DFT results

## Zn2Au3Li3 in Immm
DFT (r2SCAN) results
theoretical band gap with spin-orbit coupling: 0.00 eV

## LaCa6Te8 in Fm-3m
r²SCAN+rVV10 results
theoretical band gap with spin-orbit coupling: 0.00 eV

## PbZnP14 in Pnma
hybrid DFT (HSE06) results
theoretical band gap with spin-orbit coupling: 1.92 eV

## ZnSnxSi1−xP2 (x = 0.375) in I-42d, disordered solid solution
hybrid DFT (HSE06) results
theoretical band gap with spin-orbit coupling: 1.96 eV

## IrMgGe in Pnma
DFT (r2SCAN) results
theoretical band gap with spin-orbit coupling: 0.00 eV

## TeSe2 in Cmmm
hybrid DFT (HSE06) results
theoretical band gap with spin-orbit coupling: 0.00 eV

## SrRhPtAl5 in Imm2
DFT (r2SCAN) results
theoretical band gap with spin-orbit coupling: 0.00 eV

## Ta3SbS8 in P63mc
hybrid DFT (HSE06) results
theoretical band gap with spin-orbit coupling: 0.00 eV

## AuNbZrHf in P4mm
DFT (r2SCAN) results
theoretical band gap with spin-orbit coupling: 0.00 eV

## Zr(S1−xOx)2 (x = 0.064) in P-3m1, disordered solid solution
hybrid DFT (HSE06) results
theoretical band gap with spin-orbit coupling: 1.82 eV
least direct gap at the points calculated: 2.66 eV
theoretical gap bowing: 2.64 eV

## PtTe5 in P2/m
hybrid DFT (HSE06) results
theoretical band gap with spin-orbit coupling: 0.00 eV

## YSbAs2 in Pm
hybrid DFT (HSE06) results
theoretical band gap with spin-orbit coupling: 0.00 eV

## Ir4HfCa2Ge3 in P-4m2
DFT (r2SCAN) results
theoretical band gap with spin-orbit coupling: 0.00 eV

## Y2ScRhGa3Sn2 in Amm2
DFT (r2SCAN) results
theoretical band gap with spin-orbit coupling: 0.00 eV

## Sn2InNi2 in Pmmn
DFT (r2SCAN) results
theoretical band gap with spin-orbit coupling: 0.00 eV

## Gd5Sb3 in P63/mcm
r²SCAN+rVV10 results
theoretical band gap with spin-orbit coupling: 0.00 eV